Simulation summary

r2SCAN predicts that BaAg₂SiSTe₃ in Cm, monoclinic has a lowest optical phonon at the zone centre (negative if imaginary) of 12.96 cm⁻¹.
HSE06 predicts that Mo₂IrNi in Pmm2, orthorhombic has a lowest optical phonon at the zone centre (negative if imaginary) of 89.44 cm⁻¹.
PET-OMat-S (machine-learned potential) predicts that Sc2Te in I4/mmm (+3% biaxial strain in the (001) plane, other dimensions held) has a lowest optical phonon at the zone centre (negative if imaginary) of 75.05 cm⁻¹.
PBEsol predicts that Cs5H3F2 in C2/m (+2.4% biaxial strain in the (001) plane) has a lowest optical phonon at the zone centre (negative if imaginary) of 31.53 cm⁻¹, a mean electronic relative permittivity of 2.872 and a long-wavelength refractive index (mean over directions) of 1.695.